At the PET-OMat-S+D3(BJ) (machine-learned potential) level, Si3GeTe4I4 (space group P1) shows a volume of the conventional unit cell (12 atoms) of 417.4 Å³.
According to r2SCAN, TaW₂Mo (space group Fm-3m, No. 225) has a volume of the conventional unit cell (Z = 4) of 260.0 Å³.